Q: What does r2SCAN meta-GGA give for Ni7 Pt1 Si8 (space group P-1, no. 2) (at 600 kelvin)?
A: The third-order anharmonic force in classically sampled thermal configurations as a percent of the harmonic force is 25 and the four-phonon percentage of the total scattering rate of heat-carrying phonons is 4.

Task: estimate the r2SCAN meta-GGA result for O4 Ru1 Sb1 (space group I41md, no. 109) (at 300 kelvin).
Answer: third-order anharmonic force in classically sampled thermal configurations as a percent of the harmonic force 13, four-phonon percentage of the total scattering rate of heat-carrying phonons 3 and percent of lattice heat conduction due to interband phonon tunneling 2

Task: estimate the r2SCAN meta-GGA result for Ca3 N3 V1 (space group Cmcm, no. 63) (at 600 kelvin).
Answer: third-order anharmonic force in classically sampled thermal configurations as a percent of the harmonic force 21, four-phonon percentage of the total scattering rate of heat-carrying phonons 17 and percent of lattice heat conduction due to interband phonon tunneling 14

Q: What does r2SCAN+U give for O4 Ti1 V1 (space group C2/m, no. 12) (at 300 kelvin)?
A: The third-order anharmonic force in classically sampled thermal configurations as a percent of the harmonic force is 15, the four-phonon percentage of the total scattering rate of heat-carrying phonons is 7 and the percent of lattice heat conduction due to interband phonon tunneling is 6.

Q: What does r2SCAN meta-GGA give for MgSnF6 (space group R-3) (at 300 K)?
A: The third-order anharmonic force in classically sampled thermal configurations as a percent of the harmonic force is 19, the four-phonon percentage of the total scattering rate of heat-carrying phonons is 12 and the percent of lattice heat conduction due to interband phonon tunneling is 5.

Q: What does r2SCAN meta-GGA give for Cu2 S5 Sr2 U1 (space group C2/m, no. 12) (at 300 kelvin)?
A: The third-order anharmonic force in classically sampled thermal configurations as a percent of the harmonic force is 22, the four-phonon percentage of the total scattering rate of heat-carrying phonons is 10 and the percent of lattice heat conduction due to interband phonon tunneling is 8.

Task: estimate the r2SCAN+U result for CoAlO3 (space group R-3) (at 300 K).
Answer: third-order anharmonic force in classically sampled thermal configurations as a percent of the harmonic force 11, four-phonon percentage of the total scattering rate of heat-carrying phonons 2 and percent of lattice heat conduction due to interband phonon tunneling 1

Task: estimate the r2SCAN meta-GGA result for FeGe2 (space group I4/mcm) (at 600 K).
Answer: third-order anharmonic force in classically sampled thermal configurations as a percent of the harmonic force 26, four-phonon percentage of the total scattering rate of heat-carrying phonons 14 and percent of lattice heat conduction due to interband phonon tunneling 5

Q: What does r2SCAN+U give for SrCr2F6 (space group C2/m) (at 300 K)?
A: The third-order anharmonic force in classically sampled thermal configurations as a percent of the harmonic force is 23, the four-phonon percentage of the total scattering rate of heat-carrying phonons is 17 and the percent of lattice heat conduction due to interband phonon tunneling is 23.

Q: What does r2SCAN meta-GGA give for C2 La1 Li1 N4 (space group P21/m, no. 11) (at 600 kelvin)?
A: The third-order anharmonic force in classically sampled thermal configurations as a percent of the harmonic force is 22, the four-phonon percentage of the total scattering rate of heat-carrying phonons is 30 and the percent of lattice heat conduction due to interband phonon tunneling is 27.

Q: What does r2SCAN meta-GGA give for Cs2 Ge3 O9 Sn1 (space group P63/m, no. 176) (at 300 kelvin)?
A: The third-order anharmonic force in classically sampled thermal configurations as a percent of the harmonic force is 16, the four-phonon percentage of the total scattering rate of heat-carrying phonons is 21 and the percent of lattice heat conduction due to interband phonon tunneling is 23.

Task: estimate the r2SCAN meta-GGA result for Ga1 I3 O9 (space group P63, no. 173) (at 600 kelvin).
Answer: third-order anharmonic force in classically sampled thermal configurations as a percent of the harmonic force 22, four-phonon percentage of the total scattering rate of heat-carrying phonons 18 and percent of lattice heat conduction due to interband phonon tunneling 40

Task: estimate the r2SCAN meta-GGA result for BaBiO(BO3) (space group Pnma) (at 600 K).
Answer: third-order anharmonic force in classically sampled thermal configurations as a percent of the harmonic force 22, four-phonon percentage of the total scattering rate of heat-carrying phonons 15 and percent of lattice heat conduction due to interband phonon tunneling 25

Q: What does r2SCAN meta-GGA give for Bi1 Gd1 O4 (space group C2/c, no. 15) (at 600 kelvin)?
A: The third-order anharmonic force in classically sampled thermal configurations as a percent of the harmonic force is 22, the four-phonon percentage of the total scattering rate of heat-carrying phonons is 11 and the percent of lattice heat conduction due to interband phonon tunneling is 19.

Q: What does r2SCAN+rVV10 give for Al2BiAs (space group I-42d) (at 300 K)?
A: The third-order anharmonic force in classically sampled thermal configurations as a percent of the harmonic force is 17, the four-phonon percentage of the total scattering rate of heat-carrying phonons is 11 and the percent of lattice heat conduction due to interband phonon tunneling is 1.

Task: estimate the r2SCAN+rVV10 result for Pt2 S6 Sn1 (space group C2/m, no. 12) (at 300 kelvin).
Answer: third-order anharmonic force in classically sampled thermal configurations as a percent of the harmonic force 14, four-phonon percentage of the total scattering rate of heat-carrying phonons 5 and percent of lattice heat conduction due to interband phonon tunneling 0.00